Computed values

When ordered Ag2Sb0.25As0.75 (Amm2) is calculated with MACE-MPA-0 (machine-learned potential), the volume of the unit cell (24 atoms) is 478.3 Å³.
When cerium(IV) germanate (I4_1/a) is calculated with PBEsol, the cell volume (Z = 4) is 286.2 Å³.
We ran r2SCAN on Nb2Cr4C3 (P4mm) and found that its unit cell volume is 106.0 Å³ and its number of atoms in the cell is 9.
We ran optPBE-vdW on cobalt metaphosphate (P-31m) (remark: not the ground state) and found that its volume of the conventional unit cell is 80.20 Å³ and its number of formula units Z is 1.
We ran r2SCAN on NiAs-type palladium monotelluride and found that its cell volume (4 atoms) is 87.03 Å³.
We ran r²SCAN+rVV10 on Mg3SbCl3 (Pm-3m) and found that its volume of the conventional unit cell (7 atoms) is 163.8 Å³.
We ran r2SCAN on Rb2KTlBr4 (P2/m) and found that its unit-cell volume is 312.6 Å³ and its number of formula units Z is 1.
We ran r2SCAN on gallium selenide (Fm-3m) and found that its cell volume (8 atoms) is 163.7 Å³.
When aluminum arsenide is calculated with revPBE, the volume of the unit cell is 190.5 Å³ and the number of formula units Z is 4.
When BeMnCrO4 (P21/c) is calculated with r²SCAN+U, the volume of the unit cell is 260.7 Å³ and the number of atoms in the cell is 28.
When KLiPdAs2 (Cmcm) is calculated with r²SCAN+rVV10, the unit-cell volume is 435.0 Å³ and the number of atoms in the cell is 20.
We ran PBEsol on half-Heusler ScPtSb and found that its unit cell volume is 251.6 Å³ and its number of formula units Z is 4.
We ran r²SCAN+rVV10 on Cs3CuO3 (C2/m) and found that its cell volume V (Z = 4) is 626.9 Å³.
When AcSe (P63/mmc) is calculated with r²SCAN+rVV10, the volume of the unit cell is 127.1 Å³ and the number of atoms in the cell is 4.
When Ba3Mg3In2Ga (P-62m) is calculated with r2SCAN, the conventional cell volume is 294.5 Å³ and the number of atoms in the cell is 9.
We ran HSE06 on CaSnS3 (R-3c) and found that its unit cell volume (hexagonal axes, Z = 6) is 687.5 Å³.
We ran r²SCAN+U on Fe31O48 (R3) and found that its volume of the unit cell (hexagonal axes) is 2425 Å³ and its number of atoms in the cell is 237.
We ran r2SCAN on RaLaY4O8 (Pmn2_1) and found that its cell volume is 429.2 Å³, its number of formula units Z is 2 and its volume per atom is 15.33 Å³.
We ran r²SCAN+D3 on Na7Bi3O10 (C2/m) and found that its unit-cell volume (Z = 2) is 530.0 Å³.
We ran PBEsol on Mg3Zn2O5 (R-3m) and found that its unit cell volume (hexagonal axes) is 285.0 Å³ and its number of formula units Z is 3.
When Zn3Al (Imm2) is calculated with r2SCAN, the unit cell volume is 120.5 Å³ and the number of formula units Z is 2.
We ran AM05 on WAl (I4_1/amd) and found that its unit cell volume (Z = 4) is 118.2 Å³.
We ran PBEsol on VCoCd2 (P4/mmm) and found that its volume of the unit cell (Z = 1) is 63.62 Å³.
When Sr4TaNbN2O6 (Amm2) is calculated with HSE06, the cell volume V is 412.2 Å³, the number of atoms in the cell is 28 and the volume per atom is 14.72 Å³.
We ran MACE-MPA-0+D3(BJ) (machine-learned potential) on YNbSe4 (I4_1/a) and found that its cell volume (Z = 4) is 595.9 Å³.
We ran PBE on HoMnSi (Pnma) and found that its cell volume V is 217.8 Å³, its number of formula units Z is 4 and its volume per atom is 18.15 Å³.
When Zr2Cu3Si (R-3m) is calculated with N12 (remark: doubtful), the unit cell volume (hexagonal axes) is 268.3 Å³ and the number of atoms in the cell is 18.
When Co2Rh (Cm) is calculated with r2SCAN, the volume of the conventional unit cell (Z = 4) is 144.0 Å³.
When MgRhSb (F-43m) is calculated with r2SCAN, the conventional cell volume is 238.4 Å³ and the number of formula units Z is 4.
We ran PBE on CaBe2CS (P3m1) and found that its conventional cell volume is 64.78 Å³ and its number of formula units Z is 1.
We ran PBE on indium phosphide and found that its cell volume is 211.6 Å³ and its number of atoms in the cell is 8.
We ran LDA on NiCu (Cmmm) and found that its unit cell volume (Z = 2) is 41.97 Å³ and its volume per atom is 10.49 Å³.